formula & symmetry & system & theory & work function [eV] \\
\hline
Ru₃Ti₂Sc & Cmmm & (100) surface plane & r²SCAN & 4.32 \\